Simulation summary

compound  symmetry  measured  method  incompressibility [GPa]
UWB$_{4}$  No. 55  -  r²SCAN  241
Nb$_{2}$MoIn  No. 123  -  r²SCAN  166
fluorite CdF$_{2}$  No. 225  bulk modulus 105.4 GPa (fluorite, 295 K, adiabatic, ultrasonic pulse)  GGA-PBE  94
ScRhPtCu  No. 47  -  r²SCAN  181